Calculated properties

| Compound | Space group | System | Theory | Remark | Result |
|---|---|---|---|---|---|
| C10H5ClO3 | P-1 | - | r2SCAN with spin–orbit coupling | - | band gap Eg including spin-orbit coupling (r2SCAN) 2.56 eV |
| PrNi2B2C | I4/mmm | - | r2SCAN meta-GGA | - | interband ε2 at 3 eV 12; interband ε2 at 5 eV 6.2 |
| LiCu3Hf2O6 | C2/m | - | r2SCAN+U | - | formation energy -2.40 eV per atom |
| Sr3SiO5 | I4/mcm | holes | r2SCAN with spin–orbit coupling | - | thermopower at 600 K for a doping level of 1e+18 cm⁻³ 830 μV K⁻¹; thermopower at 600 K for a doping level of 1e+19 cm⁻³ 631 μV K⁻¹; thermopower at 600 K for a doping level of 1e+20 cm⁻³ 433 μV K⁻¹; thermopower at 600 K for a doping level of 1e+21 cm⁻³ 233 μV K⁻¹ |
| Ti3VIn2N2 | P3m1 | - | r2SCAN meta-GGA | - | PDOS(EF) of titanium 3d orbitals per eV per atom of Ti 0.81; PDOS(EF) of vanadium 3d orbitals per eV per atom of V 0.69; PDOS(EF) of indium 5s orbitals per eV per atom of In 0.013; PDOS(EF) of indium 5p orbitals per eV per atom of In 0.13; PDOS(EF) of nitrogen 2p orbitals per eV per atom of N 0.047 |
| MnInTeO6 | Pc | - | r2SCAN+U | - | number of 5s electrons per tellurium atom in filled states 0.7; band center ε_5s − E_VBM of occupied Te states -10.42 eV; number of 5p electrons per tellurium atom in filled states 1.2; band center ε_5p − E_VBM of occupied Te states -6.32 eV; number of 2p electrons per oxygen atom in filled states 5.0; band center ε_2p − E_VBM of occupied O states -3.42 eV |
| α-LiNbWO6 | - | (001) facet, Li termination above 2 O, from the bulk band edges | HSE06 hybrid DFT | - | surface ionization potential (IP) 7.58 eV |
| CdGa4Sb4Se | R3m | - | r2SCAN+rVV10 shifted to the HSE06 gap | - | calculated offset of the absorption onset above the band gap 0.16 eV; absorption threshold for vertical transitions at α = 10 μm⁻¹ 2.02 eV; optical absorption coefficient for vertical transitions at a wavelength of 589 nm 15 per μm; limiting efficiency of a 0.5-micrometre-thick solar cell based on the direct absorption spectrum 23.1 % |
| MgSiAsP | I212121 | V_Si defect | r2SCAN with HSE06 band edges | further charges may be stable | 0–0 transition energy for electron capture starting from charge state +1 1.16 eV; Franck–Condon relaxation energy on electron trapping by the +1 charge state 0.62 eV; mean phonon energy ħω for electron capture at q = +1 26 meV; lower limit of the Huang-Rhys parameter for electron capture at q = +1 24.3; classical NMP barrier (e⁻ capture, initial charge state +1) 0.12 eV; luminescence peak if a centre of charge +1 captures an electron radiatively 0.54 eV |
| Rh2NiGa3 | P4/mmm | - | MS1 | - | N(E) within ~0.4 eV of EF 0.430 states/eV per atom |
| film of Pb (111) on SnO2 (101) | - | - | r2SCAN+rVV10 | - | interfacial spacing d 2.00 angstrom |
| Sr4AuN | I41/a | - | r2SCAN meta-GGA | - | ħω_p 1.58 eV; root-mean-square Fermi velocity 2.89 ×10⁵ m/s; ρ0 × λ 62.0 ×10⁻¹⁶ Ω m²; smallest principal plasma frequency 1.22 eV; ħω_p (max) 1.73 eV; resistivity–mean free path product along the best axis 52.9 ×10⁻¹⁶ Ω m² |
| CuAuGa2Te4 | I-4 | temperature: 300 | Boltzmann equation in r2SCAN | - | directionally averaged lattice thermal conductivity κL at 300 K from the r2SCAN phonon BTE 1.55 W/mK; minimum over directions of the lattice thermal conductivity κl at 300 K from r2SCAN Boltzmann transport 1.39 W/mK; max-to-min anisotropy ratio of the phonon thermal conductivity at 300 K from r²SCAN BTE calculations 1.18; mean relative phonon linewidth at 300 K (BTE, r2SCAN) 3.35 %; ratio of coherence conductivity κc to total lattice thermal conductivity κL at 300 K (BTE with the r2SCAN functional) 5.59 % |
| Lu5Ir2 | C2/c | (001) facet, t_film = 7.0 Å | MACE-MPA-0 (machine-learned potential) | - | surface energy 1.12 J/m^2 |
| anatase TiO2 | I41/amd | N_O-V_O pair | HSE06 hybrid DFT | N_O–v_O(+7) may not be converged; the host may rearrange around N_O(+7); N_O(+7) may not be converged; a level of N_O–v_O may be missing | Eb (Fermi level at the host's own trapped hole's level, positive means attraction) -2.19 eV |
| CoP2 | P21/c | temp. 300 K | r2SCAN meta-GGA | - | size of cubic forces relative to harmonic forces in per cent for classical thermal motion 12; percent of heat-carrying phonon scattering due to four-phonon processes 4; percentage contribution of tunneling to thermal conductivity 0.00 |